orthorhombic V₄Ge₂C [Pbam, #55]
functional: DFT-r2SCAN
unscreened plasma energy of free electrons: 2.58 eV
least unscreened plasma energy over polarisations: 2.14 eV
lowest plasmon: 20.31 eV
sunlight absorbed by an opaque piece: 44 %
daylight through a 10 nm film: 19 %
width of hyperbolic range: 0.00 eV

rhombohedral KLaSn₃Se₅ [R3m, #160]
functional: Meep, on r2SCAN with the gap of HSE06
wire-grid extinction ratio at 365 nm: 42.0 dB
wire-grid transmittance at 365 nm: 62 %

orthorhombic Zr₃Co₃Ga [Cmcm, #63]
functional: DFT-r2SCAN
mean Bader basin volume (Zr): 14.7 Å³
mean Bader basin volume (Co): 16.9 Å³
mean Bader basin volume (Ga): 16.1 Å³

triclinic CdC₂O₂N₂H₆I₂ [P1̄, #2]
functional: r2SCAN+rVV10
remark: without LO-TO splitting
highest zone-center phonon: 3577 cm⁻¹

cubic ordered Sn₀.₅Ge₀.₅ [F4̄3m, #216]
functional: DFT-r2SCAN
rms displacement along one axis at 0 K (Sn): 0.039 Å
rms displacement along one axis at 0 K (Ge): 0.043 Å

SnS₀.₂₅Te₀.₇₅ [Pnma, #62], random solid solution
functional: r2SCAN+rVV10
mean nearest neighbour distances (Sn–S): 2.65 Å
mean nearest neighbour distances (Sn–Te): 2.97 Å

cubic Na₆SnCl₈ [Fm3̄m, #225]
functional: r2SCAN+rVV10
distance to the next valence band: 2.01 eV

hexagonal SrZn₅ [P6/mmm, #191], (101̄0) face, top layer a half layer of SrZn, then Zn
functional: DFT-r2SCAN
work function: 2.57 eV